Calculated properties

YIrGe2 (Immm) by r²SCAN -> mean imaginary part of the interband dielectric function from 800 to 2500 nm 24
LaPdAl5 (P4/mmm, No. 123) by r²SCAN -> mean imaginary part of the interband dielectric function from 800 to 2500 nm 24